First-principles data

1. Ba6Sc2HfNbO12Br2 (space group P4mm): r2SCAN+rVV10 formation energy from the elements -3.33 eV/atom
2. V2Cr2C3 (space group C2/m): SCAN (remark: doubtful: it includes the strain energy of another functional's geometry) formation energy from the elements -0.36 eV/atom
3. Li3Zn (space group Fm-3m): rMS-RPBEl formation energy from the elements -0.07 eV/atom
4. Pt4SiGe3 (space group Pmm2): HSE formation energy from the elements 0.35 eV/atom
5. Be4TeS3 (space group Pm): r²SCAN (remark: doubtful: it includes the strain energy of another functional's geometry) formation energy from the elements -0.88 eV/atom
6. LiBa2RuO6 (space group Fm-3m): r2SCAN+rVV10 formation energy from the elements -2.20 eV/atom
7. Ge5STe4 (space group C2/m): r²SCAN formation energy from the elements 0.00 eV/atom
8. Pb2CdTe3 (space group P-3m1): GGA-PBEsol formation energy from the elements -0.33 eV/atom
9. Ca5B3N6 (space group Im-3m): r²SCAN formation energy from the elements -1.27 eV/atom
10. Li2CdGeCl6 (space group R3): r²SCAN formation energy from the elements -1.47 eV/atom
11. NaMn2FeO6 (space group Pnma): PBE0 formation energy from the elements -1.74 eV/atom
12. FeCo2Al4 (space group I4/mmm): RPA@PBEsol (remark: doubtful: it includes the strain energy of another functional's geometry) formation energy from the elements -0.34 eV/atom
13. TiNi6Ge6 (space group P6/mmm): r2SCAN+rVV10 (remark: doubtful: it includes the strain energy of another functional's geometry) formation energy from the elements -0.32 eV/atom
14. RhTiSbO6 (space group P42nm): r²SCAN formation energy from the elements -1.97 eV/atom
15. Mg6InGa5 (space group C2/m): r²SCAN formation energy from the elements -0.12 eV/atom
16. Sc4N2SbTe (space group P-6m2): DFT-LDA (remark: doubtful: it includes the strain energy of another functional's geometry) formation energy from the elements -1.58 eV/atom